Simulation summary

Within HSE06, interstitial hydrogen (H_i) in ZnBe3Se4 (space group P-43m) is found to have a transition level above valence band (+1/-1) of 1.55 eV and a transition level below conduction band (+1/-1) of 2.01 eV.
Within HSE06, a missing nitrogen atom (v_N) in copper(I) dicyanamide (CuC2N3) (space group Cmcm) (Wyckoff 4c, x = 0, y = 0.28, z = 0.25) is found to have a transition level above valence band (+1/0) of 1.78 eV, a transition level below conduction band (+1/0) of 1.62 eV, a transition level above valence band (0/-1) of 2.60 eV and a transition level below conduction band (0/-1) of 0.80 eV.
Within HSE06, La on Ba's site in double perovskite Ba2MgWO6 (space group Fm-3m) (remark: further charges may be stable) is found to have a transition level above valence band (+1/0) of 3.87 eV and a transition level below conduction band (+1/0) of 0.44 eV.
Within DD-RSH-CAM, a hafnium interstitial (Hf_i) in BaHf2O5 (space group C2/m) is found to have a transition level above valence band (+4/+3) of 5.08 eV, a transition level below conduction band (+4/+3) of 1.42 eV, a transition level above valence band (+3/+2) of 5.19 eV and a transition level below conduction band (+3/+2) of 1.31 eV.